{"formula": "ZnBeTe2", "sg": "I-42d", "xc": "DFT (r2SCAN)", "unit cell volume (16 atoms) [Å³]": 406.7, "volume per atom [Å³]": 25.42}
{"formula": "Co3Pt", "sg": "Pm-3m", "xc": "DFT (r2SCAN)", "unit cell volume [Å³]": 48.84, "number of formula units Z": 1}
{"formula": "Ca2Sb2O6(O2)", "sg": "No. 2", "xc": "DFT (r2SCAN)", "conventional cell volume [Å³]": 170.5, "number of formula units Z": 1}
{"formula": "Na2LiAlF6", "sg": "No. 225", "xc": "DFT (PBE)", "unit cell volume [Å³]": 445.1, "number of formula units Z": 4}
{"formula": "beta-Nb2N", "sg": "No. 162", "xc": "MS-PBEl", "cell volume (Z = 3) [Å³]": 120.6}
{"formula": "NaHTe", "sg": "P21/m", "xc": "DFT (PBEsol)", "unit cell volume [Å³]": 138.3, "number of atoms in the cell": 6}
{"formula": "BaNiO2", "sg": "No. 152", "xc": "PET-OMat-S+D3(BJ) (machine-learned potential)", "unit cell volume [Å³]": 203.2, "number of atoms in the cell": 12}
{"formula": "AlGaAs2", "sg": "P4/mmm", "xc": "DFT (PBEsol)", "unit cell volume [Å³]": 73.49, "number of atoms in the cell": 4}
{"formula": "SrCa", "sg": "No. 166", "xc": "r2SCAN+D3(BJ)", "unit-cell volume (hexagonal axes, 6 atoms) [Å³]": 291.4, "volume per atom [Å³]": 48.57}
{"formula": "Sr2Pd2In", "sg": "No. 43", "xc": "DFT (r2SCAN)", "unit-cell volume [Å³]": 1042, "number of atoms in the cell": 40}
{"formula": "MnRh5S", "sg": "P4/mmm", "xc": "DFT (r2SCAN)", "unit cell volume [Å³]": 97.72, "number of atoms in the cell": 7, "volume per atom [Å³]": 13.96}
{"formula": "GaB4As3PSb", "sg": "No. 1", "xc": "DFT (PBEsol)", "unit cell volume [Å³]": 154.3, "number of formula units Z": 1}